DFT results

Task: estimate the r2SCAN+rVV10 result for Bi3InBa3 [P6_3/m, #176].
Answer: mean electron effective mass 0.38 electron masses

Task: estimate the r2SCAN result for InRhTb4 [F-43m, #216].
Answer: formation energy -0.64 eV per atom